Within Boltzmann equation in r2SCAN, with Be's mass set to 112, chalcopyrite-type BeSiP<sub>2</sub> (temperature: 300, mass of: Be, mass: 112.0) is found to have an off-diagonal share of the phonon thermal conductivity at 300 K from r2SCAN Boltzmann transport with one atomic species assigned a different mass of 0.34 %, a four-phonon contribution to the total scattering rate of heat-carrying phonons at 300 K with one element's mass modified (BTE, r2SCAN) of 6.3 %, a mean free path above which phonons carry half of the heat at 300 K (Boltzmann transport equation, r²SCAN, altered mass for one element) of 879.7 nm, an a-axis lattice thermal conductivity κ<sub>lat</sub> at 300 K with mass substitution on one element (r2SCAN, phonon BTE) of 39.84 W/(m K), a b-direction κ<sub>ph</sub> at 300 K from the Peierls–Boltzmann equation at the r²SCAN level, with one element assigned a different atomic mass of 39.84 W/(m K) and a κ<sub>L</sub> along c at 300 K (r2SCAN BTE, mass of one atomic species changed) of 42.87 W/(m K).
RbSbBr<sub>6</sub> (C2/c) was studied in r2SCAN+rVV10, where its average QTAIM charge of Rb equals 0.88 e, its average QTAIM charge of Sb equals 1.83 e and its average QTAIM charge of Br equals -0.45 e.
Mg<sub>5</sub>Ga<sub>4</sub>Bi (P4/mmm) was studied in r²SCAN, where its calculated density equals 4.97 g cm⁻³.
Ag2In2SiSe6 (Cc) was studied in r2SCAN+rVV10 and r2SCAN, where its stiffness matrix element C<sub>46</sub> equals -3.6 GPa.
Within r2SCAN+rVV10, Ba7As4O (C2/m) is found to have a Ba 5p electron count per atom (filled states) of 5.9, a centre of gravity of the occupied Ba 5p states with respect to the top of the valence band of -13.05 eV, an As 4s electron count per atom (filled states) of 1.8, a centre of gravity of the occupied As 4s states with respect to the top of the valence band of -8.70 eV, an As 4p electron count per atom (filled states) of 4.9 and a centre of gravity of the occupied As 4p states with respect to the top of the valence band of -0.75 eV.
Within r²SCAN, AlSbO<sub>4</sub> (Pnc2) is found to have a hole effective mass along c of 1.5 m0, a hole mass along the b-axis of 3.0 m0 and an a-axis hole effective mass of 7.5 m0.
Within r²SCAN, Zr3SnCN (P-3m1) is found to have a N(E<sub>F</sub>) including spin-orbit coupling of 0.22 per eV per atom.
Within MACE-MPA-0 (machine-learned potential), ZnPt<sub>2</sub>In (Pmm2) (-0.5% isotropic strain within the (010) plane) is found to have a strain energy E<sub>s</sub> of 0.510 meV/atom and a mean in-plane stress σ<sub>∥</sub> (positive = tensile) of -1.009 GPa.
Within r²SCAN, BiVS2 (P-1) is found to have a stiffness matrix element C<sub>45</sub> of -0.1 GPa, a stiffness matrix element C<sub>46</sub> of 0.6 GPa and a stiffness matrix element C<sub>56</sub> of -1.5 GPa.
Within r²SCAN, the KEr(SO<sub>4</sub>)<sub>2</sub>(010) surface (P2<sub>1</sub>/c) (terminated by O over K, from the bulk band edges) (remark: 4f levels left out) is found to have a surface ionization potential of 7.12 eV.
TmOsB<sub>2</sub> (Pnma) was studied in r²SCAN, where its ΔE<sub>f</sub> equals -0.70 eV/atom.
Zn<sub>3</sub>GaAlSe<sub>6</sub> (R3) was studied in r²SCAN (remark: signs depend on the cell's orientation), where its r33 Pockels coefficient equals -3.51 pm/V, its r51 Pockels coefficient equals 1.20 pm/V, its r13 Pockels coefficient equals 1.10 pm/V, its r22 Pockels coefficient equals -0.33 pm/V, its r41 Pockels coefficient equals 0.12 pm/V and its r11 Pockels coefficient equals 0.05 pm/V.
Hf2Zn (I4/mcm) was studied in r²SCAN, where its ħω_p equals 3.18 eV, its square root of the mean-square Fermi velocity equals 3.21 ×10⁵ m/s, its bulk resistivity × electron mean free path equals 17.4 ×10⁻¹⁶ Ω m², its minimum plasma frequency equals 2.88 eV, its largest intraband plasma frequency equals 3.70 eV and its resistivity scaling figure of merit ρλ for the best axis equals 14.1 ×10⁻¹⁶ Ω m².
CuMg<sub>30</sub>MnO<sub>32</sub> (P4/mmm) was studied in r2SCAN+U shifted to the HSE06 gap, where its ordinary refractive index at 589 nm equals 1.72 and its refractive index n<sub>c</sub> at 589 nm equals 2.65.
Within r2SCAN+rVV10, Ba<sub>2</sub>Au<sub>2</sub>P (C2/m) is found to have a ΔE<sub>f</sub> of -0.89 eV/atom.
KAlTe<sub>2</sub> (I4/mcm) was studied in HSE06, where its calculated smallest direct band-gap energy E<sub>g</sub>,dir equals 2.54 eV, its calculated electronic band gap E<sub>g</sub> with SOC included equals 2.26 eV and its calculated SOC-corrected minimum direct gap equals 2.53 eV.
TlGeS<sub>2</sub> (Pnma) was studied in r2SCAN+rVV10, where its specific isochoric heat capacity c<sub>v</sub> at T = 298 K equals 0.271 kJ/(kg K).
Within GAM, AgInTe<sub>2</sub> (I-42m) (+1% isotropic strain within the (110) plane) (remark: doubtful) is found to have a total (electronic + ionic) dielectric constant of 10.8. Experiment gives unstrained AgInTe2 (I-42d) a static permittivity of 8.1 (300 K, E perpendicular to [111]).
Within PBEsol, neutral antisite lutetium on the aluminum sublattice in LuAlSi (Cmcm) (36 atoms per supercell) is found to have a density of states within about 0.4 eV of the Fermi energy of 0.348 states/eV per atom.
Cs<sub>2</sub>CeO<sub>3</sub> (Cmc2<sub>1</sub>) was studied in r²SCAN, where its calculated density equals 5.22 g cm⁻³, its decomposition energy (negative if stable) equals -37 meV/atom and its E<sub>coh</sub> per atom equals 4.83 eV/atom.
Na3Tm2YO6 (C2/m) was studied in r²SCAN (remark: 4f levels left out), where its calculated energy band gap equals 5.07 eV.
Within PBEsol, Zr<sub>5</sub>Ta (P-62m) (keeping the Ti<sub>5</sub>Ta lattice) (remark: without LO-TO splitting) is found to have a top zone-centre optical mode of 288 cm-1.
Within r²SCAN, Ba<sub>6</sub>Ga<sub>5</sub>O (R-3c) is found to have a PDOS(E<sub>F</sub>) of barium 5d orbitals per eV per atom of Ba of 0.46, a PDOS(E<sub>F</sub>) of gallium 4s orbitals per eV per atom of Ga of 0.013, a PDOS(E<sub>F</sub>) of gallium 4p orbitals per eV per atom of Ga of 0.32 and a PDOS(E<sub>F</sub>) of oxygen 2p orbitals per eV per atom of O of 0.026.
Within PET-OMat-S (machine-learned potential), V<sub>3</sub>Ni<sub>2</sub> (I4/mmm) is found to have a softest optical mode frequency at q = 0 (negative if unstable) of 110.5 cm-1.
ordered Zr<sub>0.5</sub>Ti<sub>0.5</sub>O<sub>2</sub> (Cm) was studied in r²SCAN, where its mixing energy relative to TiO<sub>2</sub> and ZrO<sub>2</sub> in the C2/m structure equals 30.36 meV/atom.
Cu<sub>2</sub>Au<sub>4</sub>Zn<sub>5</sub> (P2/m) was studied in r²SCAN, where its incompressibility equals 126 GPa.
Within r2SCAN+rVV10 with HSE06 band edges, a Sr<sub>3</sub>BiN(100)/SrWO<sub>4</sub>(001) stack is found to have a band offset VBM(film) − VBM(substrate) of 4.94 eV and a band offset CBM(film) − CBM(substrate) of -0.29 eV.
Ge on C's site next to Sn on C's site in C (Fd-3m) was studied in r²SCAN (remark: Ge_C–Sn_C(+2) may not be converged; Ge_C–Sn_C(+1) may not be converged), where its double donor level (2+/+) above E<sub>v</sub> equals -0.02 eV.
Within HSE06, the O 1s core level of forsterite (Mg2SiO4) (Pnma) is found to have a core-level binding energy referenced to the VBM of 527.29 eV.
Within r²SCAN, MgB<sub>12</sub>C<sub>2</sub> (C2/c) (temp. 300 K) is found to have a lattice contribution to the thermal conductivity along a within one grain of size 100 nm of 22 W/(m K), a b-axis lattice thermal conductivity of a single 100 nm grain of 14 W/(m K) and a single-grain lattice thermal conductivity κ<sub>l</sub> (c axis, 100 nm grain) of 21 W/(m K).
The dilute limit of Ge doping in MnPt (P4/mmm) was studied in r²SCAN (remark: it replaces Mn; with a chemical potential of -1.23 eV for the replaced atom), where its E<sub>sol</sub> relative to the pure solute element equals 0.35 eV.
Within r2SCAN shifted to the HSE06 gap + spin-orbit coupling, Li<sub>2</sub>CaAt<sub>4</sub> (C2/m) is found to have a calculated energy difference ΔE (absorption onset minus band gap) of 0.12 eV, a photon energy hν at the 10 per micron onset of direct absorption of 3.73 eV, a 589 nm absorption coefficient due to k-conserving transitions of 0.00 per μm and a maximum theoretical PV efficiency for a 0.5-micrometer-thick absorber (direct absorption only) of 7.0 %.